First-principles data

Formula; Symmetry; Theory; Volume of the unit cell [Å³]; Number of formula units Z
YSBr; Pmmn; r²SCAN+rVV10; 174.4; 2